First-principles data

ZnSiSb2 (space group I-42d), temperature: 600, bands: hse06, carriers: holes, doping: 19 | r2SCAN's bands fitted to HSE06's (with spin-orbit coupling) | Eg used (HSE06+SOC): 1.05 eV
stannous sulfide (SnS) (space group #198), temperature: 300, bands: hse06, carriers: holes, doping: 19 | r2SCAN's bands fitted to HSE06's (with spin-orbit coupling) | Eg used (HSE06+SOC): 2.07 eV
orthorhombic magnesium silicon nitride | r2SCAN's bands fitted to HSE06's (with spin-orbit coupling) | Eg used (HSE06+SOC): 5.53 eV
zinc-blende CdS (space group F-43m) | r2SCAN's bands fitted to HSE06's (with spin-orbit coupling) | Eg used (HSE06+SOC): 2.09 eV
stannic selenide (SnSe₂) (space group #227), temperature: 900, bands: hse06, carriers: holes, doping: 19 | r2SCAN's bands fitted to HSE06's (with spin-orbit coupling) | Eg used (HSE06+SOC): 1.01 eV